{"formula": "orthorhombic MnPoO₃", "sg": "Pnma", "xc": "DFT (r2SCAN)", "weak ferromagnetic magnetization μ_0M [mT]": 31.4}
{"formula": "tetragonal FeTaO₄", "sg": "I4₁md", "xc": "r2SCAN+U", "weak ferromagnetic magnetization μ_0M [mT]": 0}